First-principles data

We ran DFT-r2SCAN on orthorhombic Ir2 Mg2 Rh1 Y3 Zn1 (No. 38) and found that its field gradient Vzz (Zn) is 2.16 ×10²¹ V/m², its field gradient's asymmetry (Zn) is 0.88, its quadrupole coupling size (Zn) is 6.38 MHz and its highest NQR line (Zn) is 1.72 MHz.
We ran PET-MAD-S 1.6 (machine-learned potential) on trigonal Cd2 Mg1 S4 Zn1 (No. 156) and found that its lowest optical phonon at the zone centre (negative if imaginary) is 34.41 cm⁻¹, its mean lattice thermal conductivity at 300 K is 7.005 W/(m K), its lattice thermal conductivity across the c axis at 300 K is 8.119 W/(m K), its lattice thermal conductivity along the c axis at 300 K is 4.778 W/(m K) and its mean lattice thermal conductivity at 300 K with a single isotope of each element is 7.239 W/(m K).
When Sr2CoReO6 (P21/c) is calculated with r²SCAN+U, the Curie temperature is 82 K, the mean field temperature is 131 K, the Curie Weiss temperature is -117 K, the magnon bandwidth is 85 meV, the spin wave stiffness is 120 meV Å² and the exchange stiffness is 0.78 pJ/m.
When trigonal Cr1 F6 Li1 Sr1 (No. 149) is calculated with MS-B86bl, the largest spin moment on one atom is 2.856 μB.
When orthorhombic Co2 Fe1 Ir4 Mn1 (No. 47) (superlattice period 1 + 1) is calculated with DFT-PBEsol, the net moment is 0.60 μB/atom.
When monoclinic Ag1 Dy1 Se3 Sr1 (No. 11) is calculated with r²SCAN+rVV10 shifted to the HSE06 gap (remark: 4f levels left out), the theoretical onset above band gap is 0.62 eV, the onset of direct absorption at 10 per μm is 3.31 eV, the direct absorption at 589 nm is 0.40 per μm and the efficiency of an ideal solar cell 0.5 μm thick by direct absorption is 13.0 %.
When orthorhombic Pt5 Ru1 Ti2 (No. 55) is calculated with DFT-r2SCAN, the electrons per atom (filled shells, Ti 3d) is 2.8, the band centre from the Fermi level (filled shells, Ti 3d) is -2.95 eV, the electrons per atom (filled shells, Ru 4d) is 7.3, the band centre from the Fermi level (filled shells, Ru 4d) is -2.62 eV, the electrons per atom (filled shells, Pt 5d) is 8.9 and the band centre from the Fermi level (filled shells, Pt 5d) is -4.03 eV.
When hexagonal In1 Ni2 Sc1 (No. 194) is calculated with DFT-r2SCAN, the nearest neighbours (Ni–Ni) is 2.37 Å, the nearest neighbours (Sc–Ni) is 2.61 Å and the nearest neighbours (Ni–In) is 2.62 Å.